the study of a defect (r2SCAN, along one configuration coordinate) run on Cu2HgSiS4 in Pmn21, cobalt dopant on a copper site (CoCu) finished: full width at half maximum of the defect emission at 300 K = 0.26 eV, total Huang-Rhys (HR) factor of the defect centre = 8.5
the study of a defect (r2SCAN+rVV10, along one configuration coordinate) run on ordered Mg0.5Hg0.5Te in R3m, cesium dopant on a magnesium site (CsMg) finished: full width at half maximum of the defect emission at 300 K = 0.31 eV, total Huang-Rhys (HR) factor of the defect centre = 16.8